First-principles data

According to SevenNet-0 (machine-learned potential), the Rh-Cd-In compound Rh₃Cd₂In in #123 has a unit cell volume of 101.7 Å³ and a number of atoms in the cell of 6.
According to TM, Zr₂TaNbO₈F₂ in #3 has a unit cell volume of 186.8 Å³ and a number of formula units Z of 1.
According to r2SCAN meta-GGA, the Pt-Al-Sn compound PtAlSn in #216 has a unit cell volume (12 atoms) of 234.5 Å³.
At the r2SCAN meta-GGA level, the Ca-Hg compound CaHg₂ in #191 shows a unit cell volume of 75.66 Å³ and a number of formula units Z of 1.
At the SCAN+rVV10 level, Li₃TaO₄ (trilithium tantalate) in #31 shows a unit cell volume of 173.2 Å³ and a number of atoms in the cell of 16.
At the SevenNet-0 (machine-learned potential) level, CaGe₂ (calcium digermanide) in #186 shows a unit cell volume of 144.5 Å³ and a number of formula units Z of 2.
According to r2SCAN meta-GGA, the magnesium cadmium zinc sulfide Mg₂Cd₂ZnS₅ in #160 has a unit cell volume (hexagonal axes) of 552.4 Å³, a number of formula units Z of 3 and a volume per atom of 18.41 Å³.
According to r2SCAN meta-GGA, the thallium tantalum oxide Tl₂Ta₄O₁₁ in #20 has a unit cell volume (Z = 4) of 873.8 Å³.